First-principles data

| formula | space group | functional | result |
|---|---|---|---|
| Ti5Fe4Ag | P4/mmm | r2SCAN | unit cell volume 139.7 Å³; number of atoms in the cell 10; volume per atom 13.97 Å³ |
| BiAlO₃ | Pbam, no. 55 | optB86b-vdW | unit cell volume (40 atoms) 440.0 Å³; volume per atom 11.00 Å³ |
| MgTi₃Fe₄ | R3̄m, no. 166 | PBEsol | volume of the conventional unit cell (hexagonal axes) 301.2 Å³; number of atoms in the cell 24 |
| AlSc₂Ga₃N₆ | P3m1, no. 156 | PBEsol | unit cell volume 118.1 Å³; number of atoms in the cell 12 |
| β-MoSi₂ | P6₄22, no. 181 | PBE | unit cell volume (9 atoms) 122.1 Å³; volume per atom 13.57 Å³ |
| RbHg₂ScTe₄ | I222, no. 23 | MACE-MPA-0 (machine-learned potential) | cell volume (16 atoms) 686.4 Å³; volume per atom 42.90 Å³ |
| Ga4AlInAs2Sb4 | C2 | HISS | unit cell volume 654.6 Å³; number of formula units Z 2 |
| CuAg₃Al₃ | R3, no. 146 | r2SCAN+SOC | volume of the unit cell (hexagonal axes) 325.7 Å³; number of formula units Z 3 |
| UNiGe | Pnma, no. 62 | r2SCAN | unit-cell volume (Z = 4) 214.9 Å³ |
| Cu₂Ga₃ | P4/mmm, no. 123 | r2SCAN+rVV10 | cell volume V 71.05 Å³; number of atoms in the cell 5 |
| K₂Zn₃Si₂Se₈ | C2, no. 5 | r2SCAN+rVV10 | unit cell volume 721.2 Å³; number of formula units Z 2 |
| YbVO₄ | I4₁/amd, no. 141 | AM05 | cell volume (24 atoms) 310.8 Å³; volume per atom 12.95 Å³ |
| Y₂BiS₂ | I4/mmm, no. 139 | HSE06 | volume of the unit cell 284.0 Å³; number of atoms in the cell 10; volume per atom 28.40 Å³ |
| Mn₃Se₄ | P1̄, no. 2 | r2SCAN | unit cell volume (7 atoms) 148.3 Å³ |
| Sn₂O₃ | P4₂/m, no. 84 | r2SCAN | cell volume (20 atoms) 303.6 Å³; volume per atom 15.18 Å³ |
| NiCu4 | I4/m | PET-OMAD-S (machine-learned potential) | cell volume (Z = 2) 110.7 Å³ |